Calculated properties

At the GGA-PBEsol level, Pb5SiC4 in Cm, No. 8 shows a mean distance from the Pb site to its first shell of neighbours of 2.788 Å.